Simulation summary

| formula | space group | system | functional | remark | result |
|---|---|---|---|---|---|
| VMnRuIr | F-43m | - | r2SCAN | - | intraband plasma frequency 2.50 eV; root-mean-square Fermi velocity 3.46 ×10⁵ m/s; λ × ρ0 28.2 ×10⁻¹⁶ Ω m² |
| Sc2AuZn | Fm-3m | - | r2SCAN | - | volume-specific absorption cross-section σ_abs/V of a small sphere in H₂O (400–700 nm) 19 μm²/μm³; volume-specific absorption cross-section σ_abs/V of a small sphere in H₂O (700–1350 nm) 12 μm²/μm³ |
| SrAgZn2Si2 | P-3m1 | - | PBEsol | - | atomic volume 18.7 Å3/atom |
| ordered In0.125Al0.875N | Cm | interstitial H | r2SCAN with HSE06 band edges | - | (+/−) defect level above the top of the valence band 3.22 eV; (+/−) defect level below the bottom of the conduction band 1.31 eV |
| Nb2BS MAX phase | - | - | r2SCAN | - | 450 nm reflectance 43 %; 550 nm reflectance 42 %; 633 nm reflectance 46 %; 650 nm reflectance 47 % |
| rutile GeO2 | P42/mnm | vacancy–Si defect pair (V_{Ge}–Si_{Ge}) | HSE06 | the host may rearrange around Si_Ge–v_Ge(0); Si_Ge–v_Ge can rearrange into a lower defect | total magnetic moment in charge state 0 0 μB |
| YAuO2 | R-3m | - | HSE06 | - | optical dielectric constant 4.73; index of refraction 2.17; Δn 0.107; electronic zero-frequency reflectivity R(0) 0.137; electronic polarisability 8.73 Å³ per formula unit |
| Zn2S3 | C2221 | - | r2SCAN+rVV10 | - | E_form -0.71 eV/atom |
| InPaO4 | P21212 | - | r2SCAN | - | K0 100 GPa |
| TiNiPtGa | I-4m2 | - | r2SCAN | - | volume-specific absorption cross-section σ_abs/V of a small sphere in H₂O (400–700 nm) 11 μm²/μm³; volume-specific absorption cross-section σ_abs/V of a small sphere in H₂O (700–1350 nm) 3.4 μm²/μm³ |
| VTe2 | P-3m1 | Ti incorporated on the vanadium sublattice, site fraction 1/9 | PBEsol+DMFT | - | largest paramagnetic-state d-shell local moment at long times 1.274 μB; maximum instantaneous local moment of a d shell 2.214 μB |
| ordered Mg0.5Cd0.5GeAs2 | I-4 | C incorporated on the As sublattice, at the chemical potential limit most favorable to the defect | r2SCAN+rVV10 with HSE06 band edges | - | ΔHf (EF = E_VBM + Eg/2) 2.48 eV |
| Sr0.5Pb0.5Sn0.5Ti0.5O3/KTa0.75Nb0.25O3 heterostructure, strained to BaTiO3 (001) | - | - | a dielectric-dependent hybrid + SOC | this method failed a lab check: barrier for electrons | CBO (KTa0.75Nb0.25O3 relative to Sr0.5Pb0.5Sn0.5Ti0.5O3) -1.076 eV |
| SrCaAgSb | F-43m | - | r2SCAN+rVV10 | - | atomic volume 28.5 Å3/atom |
| AlGa2P2Sb | Cm | - | r2SCAN | doubtful | static εr 12.1 |
| SrMg5P4 | P-3m1 | - | r2SCAN | - | average vibrational frequency of the strontium atoms 119 cm^-1; average vibrational frequency of the magnesium atoms 234 cm^-1; average vibrational frequency of the phosphorus atoms 243 cm^-1 |
| MgNiSi(010) | Pnma | t_film = 4.0 Å | r2SCAN+rVV10 | - | mean density of states in a window of roughly ±0.2 eV centred on EF 0.485 states/eV per atom |
| C15H13ClN2O2S | P-1 | - | r2SCAN+rVV10 shifted to the HSE06 gap | - | refractive index for 589 nm light polarised at an angle of 43° to the b-axis 1.60; refractive index for 589 nm light polarised at an angle of 49° to the b-axis 2.06; RI at 589 nm (vibration direction 40° from a) 2.15 |
| Ti3Al | Pmmn | - | PBEsol | without LO-TO splitting | highest optical phonon frequency at Γ 338 cm^-1 |
| Ca3Al3NbSi2O14 | P321 | - | HSE06 | - | atomic volume 11.9 Å3/atom |
| Hg2In3 | I-43d | - | r2SCAN | - | E_form 0.04 eV/atom |
| HfNbV | Imma | - | r2SCAN + SOC | - | MAE per unit volume 1.54 MJ/m³; MCA energy 0.53 meV per magnetic atom |
| CsKAs2P | Fmmm | - | r2SCAN | - | non-SOC r2SCAN band gap 0.66 eV |
| In0.6875Ga0.3125As/In0.5Al0.5As0.6875P0.3125 heterostructure, strained to InP (001) | - | - | HSE06 + SOC | - | CBO (In0.5Al0.5As0.6875P0.3125 relative to In0.6875Ga0.3125As) 0.763 eV; VBO (In0.6875Ga0.3125As relative to In0.5Al0.5As0.6875P0.3125) 0.390 eV; theoretical bandgap of In0.6875Ga0.3125As 0.477 eV; theoretical bandgap of In0.5Al0.5As0.6875P0.3125 1.630 eV |
| Th2Cr2C3 | C2/m | - | r2SCAN | - | intraband plasma frequency 2.10 eV; root-mean-square Fermi velocity 2.39 ×10⁵ m/s; λ × ρ0 28.5 ×10⁻¹⁶ Ω m²; ωp,min 1.56 eV; largest principal value of ωp 2.52 eV; ρλ product along the best axis 19.6 ×10⁻¹⁶ Ω m² |
| SnNbSe2 | P63/mmc | (10-11) surface, ending in half a plane of Se over Sn and, on the other side, ending in half a plane of Se over Se and Nb | r2SCAN | - | mean surface excess energy per unit area 0.70 J/m2; mean tensile surface stress τ (in-plane average) 0.2 N/m |
| HfZrO4 | Pc | La on Hf's site next to Si on Hf's site, an ordered alloy | PBE0 | the host may rearrange around La_Hf–Si_Hf(+1); the host may rearrange around La_Hf–Si_Hf(+2) | (2+/+) defect level above the top of the valence band 0.82 eV |
| Na3VO4·3H2O | R3 | at a temperature of 300 K | r2SCAN | - | median heat-carrier MFP 6.6 nm; median heat-carrier speed 3.0 km/s; median heat-carrier lifetime 2.0 ps |
| Pt(SO4)2 | C2/m | electrons | HSE06 + SOC | - | maximum power factor per unit relaxation time (PF/τ) at 300 K 6.6 ×10¹⁰ W/(m K² s); maximum power factor per unit relaxation time (PF/τ) at 600 K 10 ×10¹⁰ W/(m K² s); maximum power factor per unit relaxation time (PF/τ) at 900 K 11 ×10¹⁰ W/(m K² s) |
| K4CdAs2 | R-3m | at a temperature of 300 K | r2SCAN+rVV10 | - | third-order anharmonic force in classically sampled thermal configurations as a percent of the harmonic force 27; Γ_4ph as a percentage of Γ_total for heat-carrying phonons 10; Wigner coherence term as a percentage of total κL 9 |
| ordered Mg0.2Cd0.6Hg0.2Te | Cm | - | PBEsol | - | frequency of the lowest Γ-point optical mode (negative values denote imaginary frequencies) 22.10 cm^-1 |
| NdGa3(BO3)4 | R32 | Mg on Nd's site, in the growth that favours it most | r2SCAN with HSE06 band edges | further charges may be stable | formation energy (charge -1, Fermi level at VBM) 3.14 eV |